Computed values

1. (110)-oriented RuNi4Al5 surface (space group #12), 7.7 Å film: DFT-r2SCAN E_vac − EF 4.6 eV
2. ScZrSeS (space group #160): DFT-r2SCAN C_abs/V of a small sphere in water (400–700 nm) 31 μm²/μm³, C_abs/V of a small sphere in water (700–1350 nm) 6.6 μm²/μm³
3. Zr3Rh4Sn (space group #6): DFT-r2SCAN DOS(EF) (with SOC) 0.52 per eV per atom
4. HfZrO (space group #14): DFT-r2SCAN electrical resistivity due to phonon scattering at 300 K in the direction of highest conductivity, calculated with r²SCAN 30.80 μΩ cm
5. MnRhZn (space group #8): DFT-r2SCAN 3d orbital population per Mn atom (occupied states) 5.6, occupied Mn 3d band centre relative to EF -3.10 eV, 4d orbital population per Rh atom (occupied states) 8.6, occupied Rh 4d band centre relative to EF -2.57 eV, 3d orbital population per Zn atom (occupied states) 10, occupied Zn 3d band centre relative to EF -7.45 eV
6. Ag2GeS3 (space group #9), +1% biaxial strain in the (010) plane: DFT-HSE06 distance from Ge to its farthest first-shell neighbor 2.346 angstrom, strain perpendicular to the (010) plane -0.765 %
7. Sr2Zn2In3 (space group #63): DFT-r2SCAN Drude plasma frequency 3.17 eV, Fermi velocity vF (rms) 4.36 ×10⁵ m/s, ρλ 23.6 ×10⁻¹⁶ Ω m², lowest free-carrier plasma energy 2.63 eV, largest intraband plasma frequency 3.78 eV, electrical resistivity times electron mean free path (ρ·λ) for transport along the best axis 16.7 ×10⁻¹⁶ Ω m²
8. CuAu-type CuInS2, Mo_{In}, 1 in 8: DFT-r2SCAN ΔE_sub 1.7 eV
9. K2Cd2OSe2 (space group #12), +3% biaxial strain in the (010) plane: r²SCAN+rVV10 strain energy 7.682 meV atom⁻¹, average in-plane stress (σxx + σyy)/2 (tensile > 0) 1.612 GPa
10. tetradymite-type Sb2Te2Se (space group #166), p-type carriers: HSE06 + spin-orbit coupling peak thermoelectric power factor per relaxation time at 300 K for a thermopower magnitude of 100 μV/K or more 19 ×10¹⁰ W/(m K² s)
11. MnAg4Pt4 (space group #8): PET-OMat-S (machine-learned potential) formation energy from the elements -0.1 eV/atom
12. CsAg2BiS3 (space group P21/c): r²SCAN + spin-orbit coupling valence-band spin-splitting energy 0.00 meV, spin-splitting coefficient αVB 0.00 eV Å, SOC-induced conduction-band spin splitting 0.00 meV, CB spin-splitting coefficient α 0.00 eV Å